Calculated properties

r²SCAN+rVV10 gives TaOI3 [P63/mcm] a magnetic moment per formula unit of 0.00 μB.
PBE gives rhombohedral K4MgSb2 [R-3m] a magnetic moment of 0.00 μB per formula unit.